According to vdW-DF-cx, NbMoSe3Te in P3m1 has a total magnetic moment of 0.01 μB per formula unit.
According to r2SCAN, Pd6Co in C2/m (remark: another spin order may be lower) has a total magnetic moment of 4.29 μB per formula unit.
According to LDA, HgMn3Se3Te in P3m1 (remark: not the ground state) has a total magnetic moment of 14.94 μB per formula unit.
At the HSE03 level, Fe2As in P4/nmm (remark: other calculations of this phase find no net moment) shows a total magnetic moment of 6.19 μB per formula unit.